formula	symmetry	system	method	remark	result	experiment
BaAsF	Cmcm	(110) surface, 8.5 Å film	MS-PBEl	doubtful: it includes the strain energy of another functional's geometry	surface energy per unit area 0.51 J/m²	-
Sr2Mn3(HPO4)2(PO4)2	P21/c	-	r2SCAN+U	-	minimum hydrogen–oxygen bond distance d_min 1.03 angstrom; minimum phosphorus–oxygen bond distance d_min 1.52 angstrom; minimum manganese–oxygen bond distance d_min 2.12 angstrom; minimum strontium–oxygen bond distance d_min 2.55 angstrom	-
In2GaAl2Sb5	Imm2	-	r2SCAN	-	average volume per atom 31.5 Å³/atom	-
Sr3Rh2O6	R-3c	-	r2SCAN	-	lattice vibrational free energy at 50 K 55 meV atom⁻¹; lattice vibrational free energy at 100 K 53 meV atom⁻¹; lattice vibrational free energy at 200 K 42 meV atom⁻¹; lattice vibrational free energy at 298 K 23 meV atom⁻¹; lattice vibrational free energy at 600 K -75 meV atom⁻¹; lattice vibrational free energy at 1000 K -262 meV atom⁻¹	-
KNaCu2Se2	P-3m1	-	r2SCAN	-	energy above the ground-state hull 31 meV atom⁻¹; cohesive energy (E_coh) 3.24 eV/atom; ρ_calc 4.38 g/cm³	-
Ca12Zn5In	Immm	-	r2SCAN	metallic, and in good metals electrons carry most of the heat	B/G ratio 1.69; vl 4.14 km s⁻¹; sound velocity vT (shear mode) 2.39 km s⁻¹; average acoustic velocity 2.65 km s⁻¹; Debye temperature 251 K; κ_min 0.50 W/(m K)	-
2H-SiC	P63mc	-	GW (G0W0@HSE06)	-	theoretical VBM–CBM gap 3.53 eV	band gap 3.2 eV (2H)
cubic Co(110)/monoclinic TiS3(001) stack	-	-	r2SCAN+rVV10	this method failed a lab check: work of separation	ideal work of separation (W_sep) 2.91 J/m²	-
GdSc(BO3)2	R-3	-	r2SCAN	-	main component Vzz of the EFG tensor at O -5.47 ×10²¹ V/m²; oxygen electric field gradient (EFG) asymmetry parameter 0.92; O quadrupolar coupling magnitude 3.38 MHz; highest nuclear quadrupole resonance frequency of oxygen 0.907 MHz	-
CsBa2Au3	Cmcm	-	r2SCAN	-	ρ_calc 7.73 g/cm³; energy above the convex hull of competing phases 23 meV atom⁻¹; cohesive energy (E_coh) 3.14 eV/atom; DOS(EF) 0.56 per eV per atom	-
Ti3NbSiC2	Cmcm	-	PET-MAD-S 1.6 (machine-learned potential)	-	min. optical phonon freq. at Γ (imag. as negative) 126.2 1/cm	-
K2HgSn	Cmcm	-	r2SCAN	-	n-type DOS effective mass 0.78 m_e; effective conduction band density of states (300 K) 1.7e+19 cm^-3; splitting between the lowest and second-lowest conduction bands 0.66 eV; mh 0.66 m_e; hole density-of-states effective mass 0.75 m_e; effective density of states at the valence band edge at 300 K 1.6e+19 cm^-3	-
Ba4O3	R-3m	-	optB86b-vdW	-	ρ_calc 5.54 g/cm³; energy above the convex hull of competing phases 46 meV atom⁻¹; DOS(EF) 0.42 per eV per atom	-
MnVTe3	P21/m	-	r2SCAN+rVV10	-	N(EF) including spin-orbit coupling 0.37 per eV per atom	-
VRu2Zn	Cmcm	-	r2SCAN	-	worst-axis resistivity scaling figure of merit ρ0 × λ 16.1 ×10⁻¹⁶ Ω m²	-
K2TlAuCl6	P-1	-	r2SCAN+rVV10	-	n-type DOS effective mass 0.93 m_e; effective conduction band density of states (300 K) 2.2e+19 cm^-3; splitting between the lowest and second-lowest conduction bands 2.78 eV; mh 0.94 m_e; hole density-of-states effective mass 1.3 m_e; effective density of states at the valence band edge at 300 K 3.6e+19 cm^-3	-